r2SCAN meta-GGA run on orthorhombic AlPt2 (Pmma) finished: total DOS at the Fermi energy calculated with SOC = 0.19 per eV per atom, cohesive energy Ec including the spin-orbit interaction = 5.50 eV per atom
r2SCAN+rVV10 run on rhombohedral HfPu3K4Te8 (R-3m) finished: total DOS at the Fermi energy calculated with SOC = 0.92 per eV per atom
r2SCAN meta-GGA run on tetragonal Mo2TaTi (P4/mmm) finished: total DOS at the Fermi energy calculated with SOC = 1.36 per eV per atom
r2SCAN meta-GGA run on Cu6AuSi (Amm2) finished: total DOS at the Fermi energy calculated with SOC = 0.27 per eV per atom
r2SCAN meta-GGA run on tetragonal Al2Pt2Y (I4/mmm) finished: total DOS at the Fermi energy calculated with SOC = 0.51 per eV per atom, cohesive energy Ec including the spin-orbit interaction = 5.51 eV per atom
r2SCAN meta-GGA run on CaYPdAu (Amm2) finished: total DOS at the Fermi energy calculated with SOC = 0.56 per eV per atom
r2SCAN+rVV10 run on ThSb2 (P4/nmm) finished: total DOS at the Fermi energy calculated with SOC = 0.35 per eV per atom
r2SCAN meta-GGA run on monoclinic Au6RhTi2 (C2/m) finished: total DOS at the Fermi energy calculated with SOC = 0.46 per eV per atom
r2SCAN meta-GGA run on Ca3La3Au4 (Amm2) finished: total DOS at the Fermi energy calculated with SOC = 0.88 per eV per atom
r2SCAN meta-GGA run on orthorhombic Zn3PtBa4 (Pmm2) finished: total DOS at the Fermi energy calculated with SOC = 0.86 per eV per atom
r2SCAN meta-GGA run on cubic Laves phase Ir2Th finished: total DOS at the Fermi energy calculated with SOC = 1.00 per eV per atom
r2SCAN meta-GGA run on tetragonal Sn4ZnAu3La2 (P-4m2) finished: total DOS at the Fermi energy calculated with SOC = 0.27 per eV per atom
r2SCAN meta-GGA run on monoclinic Sn3InAg (C2/m) finished: total DOS at the Fermi energy calculated with SOC = 0.42 per eV per atom
r2SCAN+rVV10 run on monoclinic Sc3Y2Sb2 (C2/m) finished: total DOS at the Fermi energy calculated with SOC = 0.58 per eV per atom
r2SCAN meta-GGA run on PaRuP (P-6m2) finished: total DOS at the Fermi energy calculated with SOC = 0.49 per eV per atom
r2SCAN+rVV10 run on rhombohedral BiSb2Te4 (R-3m) finished: total DOS at the Fermi energy calculated with SOC = 0.46 per eV per atom
r2SCAN meta-GGA run on tetragonal Au4Ag2Sr (I4/mmm) finished: total DOS at the Fermi energy calculated with SOC = 0.36 per eV per atom
r2SCAN meta-GGA run on LaScAu4Zn2 (R-3m) finished: total DOS at the Fermi energy calculated with SOC = 0.60 per eV per atom
r2SCAN meta-GGA run on hexagonal Pt6WV (P-6m2) finished: total DOS at the Fermi energy calculated with SOC = 0.56 per eV per atom, cohesive energy Ec including the spin-orbit interaction = 5.75 eV per atom
r2SCAN meta-GGA run on hexagonal Sn3Mg6Sr2 (P-62m) finished: total DOS at the Fermi energy calculated with SOC = 0.28 per eV per atom
r2SCAN meta-GGA run on monoclinic AuSc3Ge3 (C2/m) finished: total DOS at the Fermi energy calculated with SOC = 0.45 per eV per atom
r2SCAN meta-GGA run on orthorhombic WNbB (Cmcm) finished: total DOS at the Fermi energy calculated with SOC = 0.27 per eV per atom, cohesive energy Ec including the spin-orbit interaction = 7.26 eV per atom
r2SCAN meta-GGA run on orthorhombic ZnPtSr (Pnma) finished: total DOS at the Fermi energy calculated with SOC = 0.31 per eV per atom
r2SCAN meta-GGA run on orthorhombic SnAlMg6 (Amm2) finished: total DOS at the Fermi energy calculated with SOC = 0.35 per eV per atom